Simulation summary

- RuSi3Th2 (Fmmm): PBE cell volume V 989.3 Å³, number of atoms in the cell 48
- NbPtAg3Pd (C2/m): r2SCAN unit-cell volume (24 atoms) 394.8 Å³
- Cr4V3 (R-3): MACE-MPA-0 (machine-learned potential) cell volume V (hexagonal axes, Z = 6) 519.9 Å³
- Al2Ba3O9Sc (P-3m1): CHGNet 0.3.0 (machine-learned potential) unit-cell volume (Z = 1) 200.3 Å³, volume per atom 13.35 Å³
- MoPt2 (Immm): PET-OMAD-S (machine-learned potential) cell volume 89.15 Å³, number of atoms in the cell 6, volume per atom 14.86 Å³
- As3Co2Mn3Ni (Amm2): r2SCAN conventional cell volume (18 atoms) 240.1 Å³
- Co10NbTi (R-3): PBEsol unit cell volume (hexagonal axes) 402.9 Å³, number of atoms in the cell 36
- B6Cr2V (P6/mmm): r2SCAN unit-cell volume (Z = 1) 70.20 Å³
- LaPb (I41/amd): PBEsol unit-cell volume (Z = 4) 244.6 Å³, volume per atom 30.57 Å³
- InN3Sc2 (I4/mmm): PBE unit cell volume 144.9 Å³, number of atoms in the cell 12
- CrPb2 (P6222): SevenNet-l3i5 (machine-learned potential) (remark: not the ground state) cell volume (Z = 3) 233.6 Å³
- FeGaO4Zn (Imma): r²SCAN+U unit cell volume 295.7 Å³, number of atoms in the cell 28